ThIBr in P3m1
functional: r2SCAN+rVV10
cohesive energy: 4.52 eV/atom
theoretical density: 7.46 g/cm^3
ΔHf (incl. SOC): -1.413 eV/atom

K2AuCoO4 in Amm2
functional: r2SCAN+rVV10
magnetic moment per atom: 0.25 μB per atom

Ti13Ir8Al9 in R3m, 193Ir Mössbauer spectrum
functional: r2SCAN meta-GGA
average Mössbauer isomer shift (IS) referenced to iridium metal: 1.55 mm/s

TiSCl in C2/m
functional: r2SCAN+rVV10
average volume per atom: 20.2 Å^3/atom

Gd2O3 in R-3c, at T = 600 K
functional: r2SCAN meta-GGA
frequency below which phonons contribute 50% of κL: 51 cm⁻¹
frequency below which phonons contribute 90% of κL: 143 cm⁻¹

Ba2Pt7O18 in P-1
functional: r2SCAN meta-GGA
elastic constant C11: 244 GPa
elastic constant C12: 101 GPa
elastic constant C13: 92.8 GPa
elastic constant C22: 270 GPa
elastic constant C23: 105 GPa
elastic constant C33: 206 GPa

Sc3Ni4Ge2Si2 in Immm
functional: r2SCAN meta-GGA
electronic density of states at the Fermi level N(EF): 0.54 per eV per atom

C11H11NO4 in P21
functional: r2SCAN+rVV10
N 2p electron count per atom (filled states): 3.8
centre of gravity of the occupied N 2p states with respect to the top of the valence band: -5.35 eV

CsPbCl3(100) covered by Al(100), coincidence cell 3
functional: r2SCAN+rVV10
minimum interfacial distance: 2.35 Å
interface dipole potential step ΔV: 0.328 eV

rutile GeO2, Sb on the Ge site adjacent to the Ge vacancy
functional: HSE06 hybrid DFT
remark: the host may rearrange around Sb_Ge–v_Ge(0); v_Ge(0) can rearrange into a lower defect; the host may rearrange around v_Ge(0); v_Ge can rearrange into a lower defect
binding energy Eb for neutral pair from neutral constituents (energy cost of separating the pair): 3.12 eV

ZnGa4As4S in R3m, at 600 K
functional: r2SCAN meta-GGA
cubic anharmonic force as a percentage of the harmonic force at classical thermal displacements: 24
percentage contribution of four-phonon processes to the scattering of heat-carrying phonons: 17
percentage contribution of tunneling to thermal conductivity: 3

Y2RuO6(10-2) surface in P21/c
functional: r2SCAN+rVV10
surface energy: 0.79 J m-2

Fe5Ge in P-3m1, (0001) surface
functional: RPBE
RPBE-calculated oxygen adsorption energy ΔE_O*: -0.169 eV

CmH2Br in R-3m
functional: r2SCAN+rVV10
centre of gravity of the occupied Br 4p states with respect to the top of the valence band: -3.17 eV

Ba4Cu2O7 in P21/c, at T = 600 K
functional: r2SCAN meta-GGA
lattice thermal conductivity κL of an individual 100 nm crystallite along the a axis: 1.5 W/(m·K)
b-axis κph within one 100 nm crystallite: 1.5 W/(m·K)
κL along c in a single 100 nm grain: 1.6 W/(m·K)

Ca2PtAg in Fm-3m
functional: r2SCAN meta-GGA
computed bandgap: 0.00 eV

AgOsOCl4 in P-1
functional: r2SCAN meta-GGA
asymptotic Curie temperature: 8.7 K

Ca2NH in Fd-3m, holes
functional: r2SCAN + spin-orbit coupling
remark: The holes are so heavy that they may hop rather than move in bands, which the calculation assumes
thermopower S with 1e+18 carriers/cm³ at 900 K: 903 μV K⁻¹
thermopower S with 1e+19 carriers/cm³ at 900 K: 705 μV K⁻¹
thermopower S with 1e+20 carriers/cm³ at 900 K: 507 μV K⁻¹
thermopower S with 1e+21 carriers/cm³ at 900 K: 311 μV K⁻¹

LaIr4Zn8 in I4/mmm
functional: r2SCAN meta-GGA
B0: 143 GPa

Al2Ga3As5 in Imm2
functional: r2SCANh
computed lowest direct band-gap energy E_dir: 1.960 eV
expt.: Al0.40Ga0.60As (alloy, F-43m): band gap 1.92 eV (film, 296 K, band-edge photoluminescence peak energy, composition by AES)

CsK2Br3 in P-3m1, Se on the Br site (next to 6 K), 1 of 12 replaced
functional: r2SCAN+rVV10
ΔE_sub: 3.11 eV

SrCa2Ir in Cmcm
functional: r2SCAN meta-GGA
worst-axis resistivity scaling figure of merit ρ0 × λ: 29.4 ×10⁻¹⁶ Ω m²

MgZn4O5 in P3m1
functional: r2SCAN meta-GGA
a-axis lattice thermal conductivity at 300 K (r2SCAN, phonon BTE): 35.90 W/(m·K)
κph(300 K) parallel to b from the Peierls–Boltzmann equation at the r²SCAN level: 35.90 W/(m·K)
lattice thermal conductivity κL in the c direction at 300 K from the phonon BTE with the r2SCAN functional: 19.11 W/(m·K)
phonon mean free path at 50% cumulative lattice thermal conductivity at 300 K (BTE, r2SCAN): 78.6 nm
direction-averaged phonon thermal conductivity of the isotopically pure crystal at 300 K from the Boltzmann transport equation with r2SCAN: 33.19 W/(m·K)
τ_4ph⁻¹/τ_tot⁻¹ for heat-carrying modes (r2SCAN-BTE, T = 300 K): 9.0 %

Li7NbO6 in R3, Cl on the O site, 9b position, fractional coordinates 0.05, 0.35, 0.93, optimal growth conditions for forming the defect
functional: r2SCAN with HSE06 band edges
remark: further charges may be stable; The perfect crystal gains by a distortion that a defect or a carrier set off in another calculation, so it is probably unstable at 0 K, and these numbers are for the undistorted form
defect formation energy at the valence band maximum (q = 0): 2.49 eV
defect formation energy at the valence band maximum (q = -1): 8.54 eV

La2Rh4Sn3Sb in P-4m2
functional: r2SCAN meta-GGA
width of the hyperbolic frequency range: 0.00 eV
average interband contribution to Im(ε) in the 800–2500 nm range: 35

gray As, uniaxial [11-20] strain of -2%
functional: DFT-LDA
lowest optical phonon frequency at Γ (imaginary shown as negative): 147.9 cm⁻¹

Rb2CdHf3O8 in R3m
functional: r2SCAN shifted to the HSE06 gap
no(589 nm): 1.87
refractive index along the c axis at 589 nm: 1.73

Al20AsN19 in Pm
functional: r2SCAN meta-GGA
theoretical density: 3.37 g/cm^3
energy above the convex hull of competing phases: 90 meV per atom
cohesive energy: 5.63 eV/atom

HgCdS2 in P3m1, electrons
functional: r2SCAN + spin-orbit coupling
remark: The undoped crystal's own electrons and holes change the coefficient by 10 μV/K or more up to 10¹⁸ per cm³ at 900 K, and the second set's often at heavier doping and lower temperature too. Those values hang on the gap, and on giving electrons and holes the same relaxation time. r2SCAN usually makes a gap too narrow. HSE06 gives these bands a gap of 1.17 eV
maximum S²σ/τ at 300 K: 1.1 ×10¹⁰ W/(m K² s)
maximum S²σ/τ at 600 K: 3.0 ×10¹⁰ W/(m K² s)
maximum S²σ/τ at 900 K: 5.6 ×10¹⁰ W/(m K² s)

Sr2SnS4(010) covered by Pd(111)
functional: r2SCAN+rVV10
minimum interfacial distance: 2.23 Å
interface dipole potential step ΔV: 2.21 eV

C10H12N4O4 in P21
functional: r2SCAN+rVV10 shifted to the HSE06 gap
direct absorption edge (α = 1 μm⁻¹): 4.80 eV
computed optical absorption onset relative to Eg: 0.04 eV
direct absorption edge (α = 10 μm⁻¹): 4.83 eV
absorption coefficient at 589 nm from direct transitions: 0.00 per μm
ideal solar cell efficiency for a 0.5 μm thick absorber with direct absorption only: 0.0 %

MgPt3Zn2 in Cmmm
functional: r2SCAN meta-GGA
shortest Pt–Zn distance: 2.64 Å
shortest Mg–Pt distance: 2.70 Å